DFT results

When Co2CuPt3 (space group P4/mmm, no. 123) is calculated with hybrid DFT (HSE06), the N(E) within ~0.2 eV of E_F is 0.402 states/eV per atom, the degree of spin polarisation around E_F is -40.59 % and the largest local spin magnetic moment μ_spin is 2.403 Bohr magnetons. We ran hybrid DFT (HSE06) on Co7Cr3 (space group C2/m, no. 12) (in the unit cell of Cr3Ir7) and found that its N(E) within ~0.2 eV of E_F is 0.187 states/eV per atom, its degree of spin polarisation around E_F is 76.82 % and its largest local spin magnetic moment μ_spin is 3.497 Bohr magnetons. When As2LaNi (space group P4/nmm, no. 129) (under biaxial strain of +2% in the (001) plane) is calculated with rev-vdW-DF2, the N(E) within ~0.2 eV of E_F is 0.703 states/eV per atom. We ran DFT (r2SCAN) on Fe7Mn (space group Im-3m) and found that its N(E) within ~0.2 eV of E_F is 0.672 states/eV per atom, its degree of spin polarisation around E_F is -59.84 % and its largest local spin magnetic moment μ_spin is 3.440 Bohr magnetons.